With Tersoff (force field), we obtain for Ge2Si [Imm2] a cell volume V of 260.5 Å³, a number of atoms in the cell of 12 and a volume per atom of 21.71 Å³.

With r2SCAN meta-GGA, we obtain for InNbO$_3$ [R3m] a cell volume V (hexagonal axes, Z = 3) of 205.8 Å³.

With r2SCAN meta-GGA, we obtain for AlInO$_2$ [I4mm] a cell volume V (8 atoms) of 120.0 Å³.

With DFT-LDA, we obtain for yttrium scandate (YScO$_3$) [R3c] a cell volume V (hexagonal axes, 30 atoms) of 367.1 Å³ and a volume per atom of 12.24 Å³.